DFT results

[r2SCAN] Na8Se3S (Pm-3m): energy of mixing from Na2Se and Na2S in the Fm-3m structure = 3.240 meV/atom